Simulation summary

At the DFT (LDA) level, SnPb3S3Se (space group R3m) shows a unit cell volume (hexagonal axes, Z = 3) of 594.5 Å³.

According to r²SCAN+U, Rb4Fe2O5 (space group C2/c, monoclinic) has a unit cell volume of 877.4 Å³ and a number of formula units Z of 4.

At the DFT-r2SCAN level, Ti4N2AsSb (space group P-6m2, hexagonal) shows a unit cell volume of 109.3 Å³ and a number of atoms in the cell of 8.

At the DFT-r2SCAN level, Ti3Ni2Zn3 (space group R-3m, rhombohedral) shows a unit cell volume (hexagonal axes) of 332.2 Å³ and a number of atoms in the cell of 24.

At the DFT-PBE level, Nb2WMo (space group Cmm2, orthorhombic) shows a unit cell volume (8 atoms) of 135.1 Å³ and a volume per atom of 16.89 Å³.

At the PET-MAD-S 1.6 (machine-learned potential) level, Ga3AlNAs3 (space group Amm2, orthorhombic) shows a unit cell volume (16 atoms) of 315.7 Å³.

At the DFT-PBEsol level, MgLaTl (space group P-62m, hexagonal) shows a unit cell volume of 248.8 Å³ and a number of atoms in the cell of 9.

According to DFT-r2SCAN, Ba4Au3Br (space group Cmmm, orthorhombic) has a unit cell volume of 605.1 Å³ and a number of formula units Z of 2.